Simulation summary

AlVO4 [C2/m] (wavelength: 266, thickness: 1000, diameter: 30, bias: 2, gap: HSE06, bands: semilocal) was studied in HSE06, without spin-orbit coupling, where its calculated band gap in the photodiode equals 3.86 eV.
Within G₀W₀@r²SCAN, with r²SCAN's spin-orbit correction, monoclinic In2Te2S [Cc, monoclinic] (wavelength: 405, thickness: 500, diameter: 20, bias: 1.2, gap: G0W0, bands: semilocal) is found to have a calculated band gap in the photodiode of 2.05 eV.